Computed values

[r2SCAN] Ni₅Pt₆Zn (Immm): modulus of the Pt atomic spin moment with SO coupling = 0.32 μB, total spin mag. moment incl. SO coupling = 6.33 μB per formula unit
[r2SCAN] ScFe₆Ge₆ (Cmcm): scandium 3d occupation number per atom = 2.1, E_F-referenced center of mass of the occupied Sc 3d partial DOS = -2.57 eV, iron 3d occupation number per atom = 6.8, E_F-referenced center of mass of the occupied Fe 3d partial DOS = -2.97 eV, germanium 4s occupation number per atom = 1.5, E_F-referenced center of mass of the occupied Ge 4s partial DOS = -9.44 eV
[r2SCAN] GaTiV₃Se₈ (R3m): energy above the hull (EAH) = 0.0 meV atom⁻¹, E_coh = 4.25 eV/atom, calculated density = 5.38 g/cm³
[PBEsol] Cs2Ba2BiSb (P-4m2): frequency of the lowest Γ-point optical mode (negative values denote imaginary frequencies) = 18.32 1/cm